Calculated properties

Task: estimate the r²SCAN+U result for NiSn2F6 (C2/c).
Answer: Vzz at the Ni nucleus -0.61 ×10²¹ V/m², η of the EFG at Ni 0.41, Ni quadrupolar coupling magnitude 2.37 MHz, highest Ni NQR frequency 1.22 MHz, Vzz at the Sn nucleus -19.1 ×10²¹ V/m² and η of the EFG at Sn 0.45

Q: What does HSE give for a vacancy on the N sublattice in orthorhombic lithium borohydride monoammoniate (Pnma)?
A: The E(+1/−1) - E_VBM is 4.44 eV and the E_CBM - E(+1/−1) is 2.94 eV.

Task: estimate the r²SCAN result for tetragonal Ti3FeRu2 (P4/mmm).
Answer: NN Ti–Fe separation 2.60 Å and NN Ti–Ru separation 2.64 Å

Task: estimate the HSE06 on a learned potential's paths result for O migration by the vacancy mechanism in In3GaO6 (Ia-3) (charge: -2, path: the easiest).
Answer: activation barrier for hopping 0.92 eV

Q: What does HSE give for double perovskite Mn2CrSbO6?
A: The calculated band gap Eg is 3.5 eV.

Task: estimate the r²SCAN+rVV10 shifted to the HSE06 gap result for hexagonal NaBaAs (P-62m).
Answer: zero-frequency electronic refractive index 2.80, ε_inf 7.84, refractive index at 589 nm 3.44, birefringence Δn at long wavelengths 0.003, optical anisotropy Δn (589 nm) 0.295 and threshold energy for direct absorption of 1 per micrometer 1.62 eV

Q: What does r²SCAN give for tetragonal ordered Mg0.25Hg0.25Cd0.5Se (I-42m)?
A: The magnetization M is 0.0 μB per atom.

Task: estimate the r²SCAN+rVV10 result for a-As0.29Te0.71.
Answer: density 5.486 g/cm³, mean coordination 2.400, average bond length d_avg 2.703 Å and ΔE_form 0.119 eV/atom

Task: estimate the r²SCAN result for CaBe2Ge2-type NdNi2As2.
Answer: λep 0.50, partial λ of the lowest three phonon branches relative to λ_tot 51 %, superconducting Tc without 4f moments 0.79 K, anisotropic-gap critical temperature with the 4f electrons treated as non-magnetic 1.8 K, Tc (McMillan, no 4f moments) 0.90 K and superconducting Tc^AD with 4f magnetism ignored 0.92 K

Task: estimate the r²SCAN+rVV10 result for tetragonal Ag2MgGaTe4 (I-4) (remark: metallic, and in good metals electrons carry most of the heat).
Answer: ratio of bulk modulus to shear modulus 5.69, speed of sound (longitudinal) 3.20 km/s, transverse wave speed cT 1.21 km/s, mean sound speed 1.37 km/s, Debye temperature 130 K and minimum lattice thermal conductivity 0.32 W/(m·K)

Task: estimate the r²SCAN and HSE06 result for trigonal BaCuTeO6 (P312).
Answer: static dielectric constant κ 13

Q: What does r²SCAN give for Sc2AlSi2 (P4/mbm)?
A: The reflectivity for light of wavelength 450 nm is 55 %, the reflectivity for light of wavelength 550 nm is 53 %, the reflectivity for light of wavelength 633 nm is 50 % and the reflectivity for light of wavelength 650 nm is 50 %.

Q: What does HSE give for tetragonal LaZnBiO (P4/nmm)?
A: The calculated band gap Eg is 0.6 eV.

Q: What does r²SCAN with spin–orbit coupling give for monoclinic PbCdI2Br2 (C2/m)?
A: The spin-splitting energy ΔE (VB) is 0.00 meV, the VB spin-splitting coefficient α is 0.00 eV Å, the conduction-band spin splitting Δc is 0.00 meV and the spin-splitting strength α in the conduction band is 0.00 eV Å.

Task: estimate the r²SCAN result for triclinic CeFeSi2 (P-1).
Answer: plasma frequency ωp 0.94 eV, r.m.s. Fermi speed 1.01 ×10⁵ m/s, electrical resistivity times electron MFP 61.3 ×10⁻¹⁶ Ω m², ħω_p,min 0.84 eV, largest principal value of ωp 1.03 eV and ρλ along the most favorable axis 51.9 ×10⁻¹⁶ Ω m²

Q: What does r²SCAN+rVV10 give for monoclinic FeNbSe3 (P2_1/m)?
A: The formation energy per atom is -0.7 eV/atom.

Q: What does HSE06 with spin–orbit coupling give for p-type transport in alpha-arsenic?
A: The thermopower at 900 K for a doping level of 1e+18 cm⁻³ is 14 μV/K, the thermopower at 900 K for a doping level of 1e+19 cm⁻³ is 14 μV/K, the thermopower at 900 K for a doping level of 1e+20 cm⁻³ is 17 μV/K and the thermopower at 900 K for a doping level of 1e+21 cm⁻³ is 27 μV/K.

Task: estimate the r²SCAN result for triclinic Mg2TcN3 (P-1).
Answer: average Mg Bader charge 1.71 e, average Tc Bader charge 1.71 e and average N Bader charge -1.71 e

Task: estimate the HSE result for monoclinic C3H7ClN6 (C2/m).
Answer: calculated smallest valence-to-conduction band separation at the same k-point 5.39 eV and calculated Eg (with SOC) 5.33 eV

Task: estimate the r²SCAN+rVV10 result for monoclinic TiSnO3 (P2_1/m) (at T = 300 K).
Answer: phonon thermal conductivity in the a direction inside one 100 nm grain 1.9 W/(m·K), b-axis lattice thermal conductivity of a single 100 nm grain 4.4 W/(m·K) and intragrain lattice thermal conductivity along c for a grain size of 100 nm 2.4 W/(m·K)

Task: estimate the r²SCAN+rVV10 result for the Pnma InSbS3(001)/C2/c Al2Ge2O7(100) interface.
Answer: ideal work of separation 0.173 J/m^2, shortest nearest-neighbor distance across the interface 2.99 Å and interface dipole potential -0.218 eV

Task: estimate the GGA-PBEsol result for Zr32BC24N7 (P4/mmm).
Answer: magnetization M 0.0 μB per atom

Task: estimate the r²SCAN+rVV10 result for trigonal ZnMn2O8 (P-3).
Answer: slope of Eg versus pressure -63.1 meV/GPa, calculated volume deformation potential of the band gap aV 1.56 eV, calculated rate of change of the minimum vertical gap with the natural logarithm of volume 1.43 eV and B 24.8 GPa

Task: estimate the rVV10 result for triclinic C8H12N4 (P-1) (uniaxial strain ∥ [001]: -1.2%).
Answer: strain energy per atom 0.032 meV per atom and tension-positive uniaxial stress -0.102 GPa

Task: estimate the r²SCAN+rVV10 result for monoclinic BaUI6 (Cc).
Answer: Vzz at the Ba nucleus 4.42 ×10²¹ V/m², η of the EFG at Ba 0.90, Ba quadrupolar coupling magnitude 25.2 MHz and highest Ba NQR frequency 14.2 MHz

Task: estimate the GGA-PBEsol result for CaAuAl (P-62m).
Answer: wavenumber of the lowest-lying optical phonon at the Brillouin zone centre (negative if imaginary) 64.18 1/cm, phonon resistivity ρph perpendicular to c at room temperature 19.88 μΩ·cm, phonon-induced electrical resistivity in the c direction at room temperature 19.06 μΩ·cm, λ 0.344 and electron mean free path at room temperature 8.418 nm

Q: What does HSE06+D3(BJ) give for monoclinic C6F4BrNO (P2_1)?
A: The calculated band gap Eg is 2.5 eV.

Task: estimate the r²SCAN result for a neutral Te vacancy in Mg3TeO6 (R-3) (site 3a at 0 0 0, Te-rich).
Answer: energy of formation with atoms fixed at their unrelaxed positions 14.66 eV and change in total magnetization 2 μB

Q: What does r²SCAN give for K4V(CN)6 (P21/c)?
A: The electron effective mass at 2° from the c axis is 1.1 m₀ and the electron effective mass at 2° from the normal to the bc plane is 3.0 m₀.

Task: estimate the r²SCAN result for Rb2Li2SrF7 (C2/m).
Answer: formation energy relative to the convex hull 42 meV per atom, cohesive energy Ec 4.11 eV/atom and density 3.99 g/cm³

Q: What does r²SCAN give for orthorhombic YSi3N5 (P2_12_12_1)?
A: The mean onsite force constant of the yttrium atoms is 152 N/m, the mean onsite force constant of the silicon atoms is 592 N/m and the mean onsite force constant of the nitrogen atoms is 407 N/m.

Q: What does GGA-PBEsol give for tetragonal Li2CdI4 (I-42m)?
A: The hole effective mass mh* harmonically averaged over directions is 0.830 m₀, the isotropic shear modulus μ (Hill approximation) is 4.57 GPa, the VRH Young's modulus is 11.91 GPa, the C11 is 12.88 GPa and the C12 is 7.18 GPa.